Simulation summary

ScBr$_{3}$ (scandium tribromide) (R$\bar{3}$), at 300 K by r2SCAN+rVV10 → phonon frequency at which cumulative κ$_{lat}$ reaches 50% of the total 35 cm-1, phonon frequency at which cumulative κ$_{lat}$ reaches 90% of the total 103 cm-1